DFT results

crystal	symmetry	method	result
Sr5CaAg4Zn2	C2/m, No. 12	GGA-PBEsol	unit cell volume 660.1 Å³; number of formula units Z 2
Nb2RuIrO8	Imm2, No. 44	GGA-PBEsol	volume of the conventional unit cell (24 atoms) 266.8 Å³; volume per atom 11.11 Å³
LiSb3O4Cl2	Amm2, No. 38	GGA-PBEsol	conventional cell volume (20 atoms) 323.0 Å³; volume per atom 16.15 Å³
RhSnTe	P21/c, No. 14	GGA-PBEsol	conventional cell volume 264.1 Å³; number of atoms in the cell 12; volume per atom 22.01 Å³